Compound & Symmetry & Case & Functional & Remark & Result \\
\hline
LaPtAu & Imm2 & - & r2SCAN & - & Au 5d orbital occupancy per atom 9.6; occupied Au 5d band center relative to the Fermi level -4.72 eV \\
TiRu₃Al₂ & P4/mmm & - & r2SCAN & - & bulk modulus B 224 GPa \\
RuWN₂ & P6₃/mmc & - & r2SCAN+rVV10 & the magnetic order is undecided & site magnetic moment (max.) 0.77 μ_B; saturation magnetisation μ_0M_s 0.29 T; magnitude of the spin polarization at the Fermi level 31 %; min(E_non-FM) − E_FM 1 meV per magnetic atom \\
HfZrO4 & Pc & Ta on Hf's site next to a vacancy of O, an ordered alloy & r2SCAN & - & charge-state transition level (+/3+) referenced to the VBM 2.76 eV; charge-state transition level (0/+) referenced to the VBM 3.74 eV; acceptor ionization energy (-/0) 4.05 eV; charge-state transition level (2-/-) referenced to the VBM 4.05 eV; charge-state transition level (3-/2-) referenced to the VBM 4.22 eV \\